Computed values

We ran r2SCAN on orthorhombic La2PRh in Amm2 and found that its real dielectric function ε1(633 nm) is 5.5 and its Im(ε) at 633 nm is 19.

We ran r2SCAN on CuAu7 in Fm-3m and found that its real dielectric function ε1(633 nm) is -8.9 and its Im(ε) at 633 nm is 3.2.

We ran r2SCAN on DyAl2Si2 in P-3m1 and found that its real dielectric function ε1(633 nm) is 6.5 and its Im(ε) at 633 nm is 15.

We ran r2SCAN on tetragonal EuGe3Pt in I4mm and found that its Im(ε) at 633 nm is 19.